{"formula": "KGeO₆I", "sg": "P312", "xc": "SevenNet-0 (machine-learned potential)", "volume of the unit cell [Å³]": 138.4, "number of atoms in the cell": 9, "volume per atom [Å³]": 15.38}
{"formula": "NbMo", "sg": "Pm-3m", "xc": "LAK", "volume of the unit cell [Å³]": 35.29, "number of formula units Z": 1, "volume per atom [Å³]": 17.65}
{"formula": "InGa₂AlSb₃As", "sg": "Amm2", "xc": "r2SCAN-L", "volume of the unit cell (16 atoms) [Å³]": 463.8}
{"formula": "ZrPbO₄", "sg": "I4₁md", "xc": "MACE-MPA-0 (machine-learned potential)", "volume of the unit cell [Å³]": 338.1, "number of atoms in the cell": 24}
{"formula": "Zr4RhGe", "sg": "I422", "xc": "r²SCAN", "volume of the unit cell (12 atoms) [Å³]": 237.8}
{"formula": "Ag₂CdSiS₄", "sg": "Pmn2₁", "xc": "PET-OMAD-S (machine-learned potential)", "volume of the unit cell [Å³]": 344.2, "number of formula units Z": 2, "volume per atom [Å³]": 21.51}
{"formula": "Zn₂Cd₂S₂SeTe", "sg": "Amm2", "xc": "PBEsol", "volume of the unit cell [Å³]": 396.9, "number of atoms in the cell": 16, "volume per atom [Å³]": 24.80}
{"formula": "CdZnSe₂", "sg": "R3m", "xc": "PBE+D3(BJ)", "volume of the unit cell (hexagonal axes) [Å³]": 304.7, "number of atoms in the cell": 12, "volume per atom [Å³]": 25.39}
{"formula": "Fr₂NaGaCl₆", "sg": "Fm3̄m", "xc": "r²SCAN", "volume of the unit cell [Å³]": 1141, "number of atoms in the cell": 40}
{"formula": "Zr₂CoNiIn", "sg": "Cmmm", "xc": "PET-OMat-S (machine-learned potential)", "volume of the unit cell (20 atoms) [Å³]": 344.4}
{"formula": "Cs₂Li₂BrCl₃", "sg": "P4̄m2", "xc": "PBE", "volume of the unit cell [Å³]": 246.5, "number of atoms in the cell": 8}
{"formula": "Sc₅Si₂Te₂", "sg": "Cmce", "xc": "r²SCAN", "volume of the unit cell [Å³]": 771.8, "number of atoms in the cell": 36, "volume per atom [Å³]": 21.44}